Computed values

Within r²SCAN, Ti3Mn8In in Cm is found to have an electrons per atom (filled shells, In 5p) of 2.9 and a band centre from the Fermi level (filled shells, In 5p) of -3.17 eV.